Computed values

With r2SCAN+rVV10, we obtain for C22H20N2O3 [P1] a bulk-to-shear modulus ratio of 2.77, a longitudinal sound velocity vL of 3.63 km s⁻¹, a transverse sound velocity of 1.79 km s⁻¹, a Debye sound velocity vD of 2.01 km s⁻¹, a Debye characteristic temperature of 285 K and a minimum lattice thermal conductivity κ_min of 0.91 W m-1 K-1.

With r2SCAN+rVV10, we obtain for Sr5CaSe6 [C2/m] a bulk-to-shear modulus ratio of 1.51, a longitudinal sound velocity vL of 4.50 km s⁻¹, a transverse sound velocity of 2.67 km s⁻¹, a Debye sound velocity vD of 2.95 km s⁻¹, a Debye characteristic temperature of 284 K and a minimum lattice thermal conductivity κ_min of 0.57 W m-1 K-1.

With r2SCAN+rVV10, we obtain for PtSn3S8 [R-3m] a bulk-to-shear modulus ratio of 1.55, a longitudinal sound velocity vL of 3.72 km s⁻¹, a transverse sound velocity of 2.19 km s⁻¹, a Debye sound velocity vD of 2.43 km s⁻¹, a Debye characteristic temperature of 256 K and a minimum lattice thermal conductivity κ_min of 0.57 W m-1 K-1.

With r2SCAN, we obtain for Ag12Zn3Sn [P4/mmm] (remark: metallic, and in good metals electrons carry most of the heat) a bulk-to-shear modulus ratio of 3.86, a longitudinal sound velocity vL of 3.70 km s⁻¹, a transverse sound velocity of 1.62 km s⁻¹, a Debye sound velocity vD of 1.83 km s⁻¹, a Debye characteristic temperature of 212 K and a minimum lattice thermal conductivity κ_min of 0.58 W m-1 K-1.

Calculations on Mg3ZnGa3 [C2/m] with r2SCAN (remark: metallic, and in good metals electrons carry most of the heat) yield a bulk-to-shear modulus ratio of 2.56, a longitudinal sound velocity vL of 4.53 km s⁻¹, a transverse sound velocity of 2.29 km s⁻¹, a Debye sound velocity vD of 2.57 km s⁻¹, a Debye characteristic temperature of 287 K and a minimum lattice thermal conductivity κ_min of 0.71 W m-1 K-1.

With r2SCAN+rVV10, we obtain for C12H12N2O2 [P21/c] a bulk-to-shear modulus ratio of 1.98, a longitudinal sound velocity vL of 4.04 km s⁻¹, a transverse sound velocity of 2.22 km s⁻¹, a Debye sound velocity vD of 2.48 km s⁻¹, a Debye characteristic temperature of 362 K and a minimum lattice thermal conductivity κ_min of 1.1 W m-1 K-1.

Calculations on Ba₃SrBi₂S [Immm] with r2SCAN+rVV10 yield a bulk-to-shear modulus ratio of 1.78, a longitudinal sound velocity vL of 3.22 km s⁻¹, a transverse sound velocity of 1.82 km s⁻¹, a Debye sound velocity vD of 2.03 km s⁻¹, a Debye characteristic temperature of 174 K and a minimum lattice thermal conductivity κ_min of 0.32 W m-1 K-1.

Calculations on YMg₂Zn [Cmcm] with r2SCAN (remark: metallic, and in good metals electrons carry most of the heat) yield a bulk-to-shear modulus ratio of 1.92, a longitudinal sound velocity vL of 4.91 km s⁻¹, a transverse sound velocity of 2.72 km s⁻¹, a Debye sound velocity vD of 3.04 km s⁻¹, a Debye characteristic temperature of 319 K and a minimum lattice thermal conductivity κ_min of 0.72 W m-1 K-1.

Calculations on Ba₂PdTiO₆ [Fm3̄m] with r2SCAN yield a bulk-to-shear modulus ratio of 1.68, a longitudinal sound velocity vL of 6.70 km s⁻¹, a transverse sound velocity of 3.86 km s⁻¹, a Debye sound velocity vD of 4.28 km s⁻¹, a Debye characteristic temperature of 545 K and a minimum lattice thermal conductivity κ_min of 1.5 W m-1 K-1.

Calculations on Rb₂CuAuS₂ [C2/m] with r2SCAN+rVV10 yield a bulk-to-shear modulus ratio of 2.53, a longitudinal sound velocity vL of 2.66 km s⁻¹, a transverse sound velocity of 1.35 km s⁻¹, a Debye sound velocity vD of 1.52 km s⁻¹, a Debye characteristic temperature of 144 K and a minimum lattice thermal conductivity κ_min of 0.30 W m-1 K-1.

With r2SCAN, we obtain for Y₂GaGe [P2₁/m] (remark: metallic, and in good metals electrons carry most of the heat) a bulk-to-shear modulus ratio of 1.36, a longitudinal sound velocity vL of 5.25 km s⁻¹, a transverse sound velocity of 3.20 km s⁻¹, a Debye sound velocity vD of 3.54 km s⁻¹, a Debye characteristic temperature of 369 K and a minimum lattice thermal conductivity κ_min of 0.80 W m-1 K-1.

With r2SCAN, we obtain for Rb₄Tc₆S₁₃ [C2/c] a bulk-to-shear modulus ratio of 2.37, a longitudinal sound velocity vL of 3.37 km s⁻¹, a transverse sound velocity of 1.75 km s⁻¹, a Debye sound velocity vD of 1.96 km s⁻¹, a Debye characteristic temperature of 200 K and a minimum lattice thermal conductivity κ_min of 0.45 W m-1 K-1.

Calculations on MgNiSnO4 [Imma] with r2SCAN+U yield a bulk-to-shear modulus ratio of 2.29, a longitudinal sound velocity vL of 6.75 km s⁻¹, a transverse sound velocity of 3.55 km s⁻¹, a Debye sound velocity vD of 3.97 km s⁻¹, a Debye characteristic temperature of 524 K and a minimum lattice thermal conductivity κ_min of 1.5 W m-1 K-1.

Calculations on NiPd₂Sn₄ [R3̄m] with r2SCAN (remark: metallic, and in good metals electrons carry most of the heat) yield a bulk-to-shear modulus ratio of 2.75, a longitudinal sound velocity vL of 4.23 km s⁻¹, a transverse sound velocity of 2.09 km s⁻¹, a Debye sound velocity vD of 2.35 km s⁻¹, a Debye characteristic temperature of 257 K and a minimum lattice thermal conductivity κ_min of 0.63 W m-1 K-1.

Calculations on Ta₇Mo₅ [Cmmm] with r2SCAN (remark: metallic, and in good metals electrons carry most of the heat) yield a bulk-to-shear modulus ratio of 3.06, a longitudinal sound velocity vL of 4.81 km s⁻¹, a transverse sound velocity of 2.29 km s⁻¹, a Debye sound velocity vD of 2.58 km s⁻¹, a Debye characteristic temperature of 299 K and a minimum lattice thermal conductivity κ_min of 0.79 W m-1 K-1.

Calculations on ordered Hf₀.₅Zr₀.₅Zn₂ [F4̄3m] with r2SCAN (remark: metallic, and in good metals electrons carry most of the heat) yield a bulk-to-shear modulus ratio of 1.58, a longitudinal sound velocity vL of 4.92 km s⁻¹, a transverse sound velocity of 2.88 km s⁻¹, a Debye sound velocity vD of 3.19 km s⁻¹, a Debye characteristic temperature of 375 K and a minimum lattice thermal conductivity κ_min of 0.92 W m-1 K-1.